compound; symmetry; functional; highest phonon energy ħω_max [meV]
Pd4Au3In; I4/mmm; PBEsol + SOC; 24